DFT results

With r²SCAN, we obtain for triclinic KAsP2O7 (No. 2) a unit cell volume of 298.3 Å³ and a number of atoms in the cell of 22.
Calculations on cubic rubidium niobium iodide (Rb2NbI6) (No. 225) with PET-MAD-S 1.6 (machine-learned potential) yield a unit cell volume of 1500 Å³ and a number of atoms in the cell of 36.
Calculations on hexagonal ScAuIn intermetallic (No. 194) with r²SCAN yield a unit cell volume (6 atoms) of 121.0 Å³ and a volume per atom of 20.16 Å³.
With r²SCAN, we obtain for Ga4SbAs3 (P-43m) a unit cell volume of 193.8 Å³, a number of atoms in the cell of 8 and a volume per atom of 24.23 Å³.